First-principles data

| Formula | Symmetry | System | Theory | Cell volume per atom [Å3/atom] |
|---|---|---|---|---|
| ordered Cd0.6Zn0.4Se0.2Te0.8 | R3m | - | LDA | 29.1 |
| Nb15Co | Cmmm | [010] axis strained uniaxially by -0.8% | GGA-PBEsol | 17.0 |
| Ti2Pt2InSb | I-42d | - | LDA | 19.2 |
| La5CoSi2 | Pbam | - | r²SCAN | 28.1 |